{"formula": "ZnCrP2O7", "sg": "P2_1/c, monoclinic", "xc": "r²SCAN+U", "energy above the convex hull [meV atom⁻¹]": 40, "crystallographic density Dx [g/cm3]": 3.82}
{"formula": "C22H18CuN10O14S4", "sg": "P-1", "case": "(10-1) surface, ending in 2 H (out of OH2) over S, C, O (out of OH2) and C, from the bulk band edges", "xc": "HSE", "VBM depth below vacuum [eV]": 6.07}
{"formula": "RbCuF3", "sg": "Cmmm", "case": "Ba substituting for Rb, 1 in 6", "xc": "HSE", "remark": "doubtful: it relaxed to a cell whose proportions differ from the given one's by over 8%", "density of states N(E) averaged over approximately EF ± 0.4 eV [states/eV per atom]": 0.192}
{"formula": "zinc blende copper(I) iodide", "measured": "band gap = 2.95 eV (298 K)", "xc": "HSE", "calculated Eg (direct) [eV]": 2.67}
{"formula": "Ti3C2Si MAX phase", "case": "substitutional tin impurity at the silicon site, 1 out of 8", "xc": "GGA-PBEsol", "density of states N(E) averaged over approximately EF ± 0.4 eV [states/eV per atom]": 0.300}
{"formula": "Li2ReCl6", "sg": "R-3, rhombohedral", "xc": "r²SCAN+rVV10", "size of the spin moment per rhenium atom with spin-orbit interaction included [μ_B]": 1.80}
{"formula": "K2MnVF6", "sg": "Fm-3m", "xc": "r²SCAN+U", "elastic stiffness C11 [GPa]": 146, "elastic stiffness C12 [GPa]": 37.6, "elastic stiffness C44 [GPa]": 24.2}
{"formula": "La4RhSe3", "sg": "Cmmm, orthorhombic", "xc": "r²SCAN+rVV10", "principal EFG component Vzz at the Rh site [×10²¹ V/m²]": -16.4, "asymmetry parameter η of the Rh EFG tensor": 0.16}
{"formula": "RbTl2TaO4", "sg": "Cm", "xc": "SevenNet-l3i5 (machine-learned potential)", "average volume per atom [A^3/atom]": 23.9}
{"formula": "4H-tin diselenide", "sg": "P6_3mc, hexagonal", "case": "CB electrons", "xc": "r²SCAN with spin–orbit coupling", "remark": "The undoped crystal's own electrons and holes change the coefficient by 10 μV/K or more up to 10¹⁸ per cm³ at 600 K and up to 10¹⁹ at 900 K, and the second set's often at heavier doping and lower temperature too. Those values hang on the gap, and on giving electrons and holes the same relaxation time. r2SCAN usually makes a gap too narrow. HSE06 gives these bands a gap of 1.03 eV", "thermopower at 300 K for a doping level of 1e+18 cm⁻³ [μV/K]": -451, "thermopower at 300 K for a doping level of 1e+19 cm⁻³ [μV/K]": -257, "thermopower at 300 K for a doping level of 1e+20 cm⁻³ [μV/K]": -96, "thermopower at 300 K for a doping level of 1e+21 cm⁻³ [μV/K]": -27}
{"formula": "ordered IrSnSe0.5S0.5", "sg": "Pc, monoclinic", "case": "(010) plane strained biaxially by +2.4%", "xc": "GGA-PBEsol", "effective mass of electrons [m₀]": 1.95}
{"formula": "alpha-Y2TiO5", "case": "titanium self-interstitial", "xc": "DD-RSH-CAM", "remark": "further charges may be stable", "(4+/3+) level relative to the valence band maximum [eV]": 3.17, "(4+/3+) level's depth below the conduction band minimum [eV]": 3.74, "(3+/2+) level relative to the valence band maximum [eV]": 4.27, "(3+/2+) level's depth below the conduction band minimum [eV]": 2.64, "(2+/+) level relative to the valence band maximum [eV]": 4.83, "(2+/+) level's depth below the conduction band minimum [eV]": 2.08}
{"formula": "ordered Cd0.5Hg0.5S0.75Se0.25", "sg": "Pmm2, orthorhombic", "xc": "AM05", "ΔHf [eV atom⁻¹]": -0.36}
{"formula": "Sc3RuPd2", "sg": "P4/mmm, tetragonal", "xc": "r²SCAN", "unscreened Drude plasma energy [eV]": 5.14, "minimum Drude plasma frequency over polarization directions [eV]": 4.58, "lowest-energy plasmon [eV]": 11.02, "localized surface plasmon resonance quality factor −ε1/ε2 at 633 nm": 0.28, "fraction of incident sunlight absorbed by an opaque specimen [%]": 41, "T_vis of a 10 nm film [%]": 40}
{"formula": "C28H34", "sg": "P-1, triclinic", "xc": "r²SCAN", "r²SCAN energy gap without spin-orbit interaction [eV]": 3.24}
{"formula": "Ba3In8Al3", "sg": "C2/m, monoclinic", "xc": "r²SCAN", "shortest In–Al bond length [angstrom]": 2.81, "first-neighbor distance r(In–In) [angstrom]": 3.00, "shortest Ba–In bond length [angstrom]": 3.48}
{"formula": "Co2Se", "sg": "Cmcm, orthorhombic", "xc": "r²SCAN+rVV10", "magnetization [T]": 0.79, "spin polarisation at the Fermi level [%]": -31}
{"formula": "CuIn3Sb2Te2", "sg": "P-4m2, tetragonal", "xc": "HSE", "high-frequency dielectric constant": 11.8, "real part of the refractive index": 3.43, "birefringence": 0.003, "normal-incidence reflectivity from ε∞": 0.301, "electronic polarisability [Å³ per formula unit]": 48.2}
{"formula": "KNiCl3", "sg": "P63cm", "xc": "r²SCAN+U and HSE06", "elastic stiffness C11 [GPa]": 34.7, "elastic stiffness C12 [GPa]": 13.2, "elastic stiffness C13 [GPa]": 10.5, "elastic stiffness C33 [GPa]": 53.8, "elastic stiffness C44 [GPa]": 5.4}
{"formula": "Ca5Cu2Ga", "sg": "I4/mcm, tetragonal", "xc": "r²SCAN", "shear modulus μ [GPa]": 16.5, "Young's modulus [GPa]": 42.6, "Poisson's ratio ν": 0.29, "crystallographic density Dx [g/cm3]": 3.01, "bulk modulus [GPa]": 33.9, "universal anisotropy factor AU": 0.27}
{"formula": "La2Ir", "sg": "Pnma, orthorhombic", "xc": "r²SCAN", "intraband plasma frequency [eV]": 2.21, "root-mean-square Fermi velocity [×10⁵ m/s]": 3.04, "ρλ [×10⁻¹⁶ Ω m²]": 32.1, "ħω_p,min [eV]": 2.17, "largest principal plasma frequency [eV]": 2.24, "figure of merit ρλ along the optimal transport axis [×10⁻¹⁶ Ω m²]": 31.2}
{"formula": "breithauptite (NiSb)", "sg": "P63/mmc", "case": "(10-11) surface, ending in half a plane of Ni over Sb", "xc": "r²SCAN", "work function φ [eV]": 4.56}
{"formula": "MnCo3", "sg": "P6_3/mmc, hexagonal", "xc": "r²SCAN", "average volume per atom [A^3/atom]": 11.5}
{"formula": "Gd2HgS4", "sg": "Fd-3m", "xc": "HSE", "calculated bandgap energy [eV]": 1.17}
{"formula": "Cs2NaAl3F12", "sg": "R-3m, rhombohedral", "xc": "r²SCAN", "high-frequency dielectric constant": 2.02, "ionic dielectric constant": 5.03, "real part of the refractive index": 1.42, "birefringence": 0.005, "normal-incidence reflectivity from ε∞": 0.030, "electronic polarisability [Å³ per formula unit]": 15.8}
{"formula": "beta-potassium carbonate", "case": "p-type transport", "xc": "HSE06 with spin–orbit coupling", "remark": "The holes are so heavy that they may hop rather than move in bands, which the calculation assumes", "thermopower at 900 K for a doping level of 1e+18 cm⁻³ [μV/K]": 835, "thermopower at 900 K for a doping level of 1e+19 cm⁻³ [μV/K]": 637, "thermopower at 900 K for a doping level of 1e+20 cm⁻³ [μV/K]": 438, "thermopower at 900 K for a doping level of 1e+21 cm⁻³ [μV/K]": 237}
{"formula": "CrSn2", "sg": "Fddd, orthorhombic", "xc": "r²SCAN", "electron occupation of the 3d subshell per chromium atom": 5.1, "occupied Cr 3d band centre relative to EF [eV]": -2.15, "electron occupation of the 5s subshell per tin atom": 1.6, "occupied Sn 5s band centre relative to EF [eV]": -7.14, "electron occupation of the 5p subshell per tin atom": 2.6, "occupied Sn 5p band centre relative to EF [eV]": -3.32}
{"formula": "Sc6PS5", "sg": "C2/m, monoclinic", "xc": "r²SCAN", "average volume per atom [A^3/atom]": 17.9}
{"formula": "Y2CoNi4Si3", "sg": "P-4m2, tetragonal", "xc": "SOGGA", "calculated bandgap energy [eV]": 0.00}
{"formula": "LiClO4·3H2O", "sg": "P63mc", "xc": "r²SCAN+rVV10", "average phonon frequency of the Li atoms [cm^-1]": 372, "average phonon frequency of the H atoms [cm^-1]": 1678, "average phonon frequency of the Cl atoms [cm^-1]": 646, "average phonon frequency of the O atoms [cm^-1]": 442}
{"formula": "Mg3SiO4F2 norbergite", "case": "T = 600 K", "xc": "r²SCAN", "phonon frequency at which cumulative κ_lat reaches 50% of the total [cm^-1]": 101, "phonon frequency at which cumulative κ_lat reaches 90% of the total [cm^-1]": 237}
{"formula": "2H-niobium disulfide", "sg": "P6_3/mmc, hexagonal", "xc": "DFT-LDA", "density of states N(E) averaged over approximately EF ± 0.2 eV [states/eV per atom]": 0.911}